Simulation summary

At the r²SCAN+rVV10 level, KCuSbCl6 in P1 shows an electron mass (at 7° from [111]) of 28 m_e. At the GGA-PBEsol level, K2PdNiH6 in P-3m1 shows an elastic constant C33 of 182.7 GPa, an elastic constant C44 of 5.99 GPa and a Poisson's ratio (Hill average) of 0.281. At the r²SCAN level, Au2CuSn in R3m (-1.5% biaxial strain in the (10-10) plane, other dimensions held) shows a mean distance to the nearest neighbour of 2.604 Å, a shortest distance from Cu to its first shell of neighbours of 2.577 Å and a longest distance from Cu to its first shell of neighbours of 2.669 Å. According to r²SCAN+rVV10, Cu2VSe4 in P-42m has a states at the Fermi level of 0.77 per eV per atom.